Simulation summary

formula	symmetry	theory	calculated least direct gap [eV]
BaNiF5	Immm	DFT-HSE06	3.98
KTlMoO4	C2/m	DFT-HSE06	4.72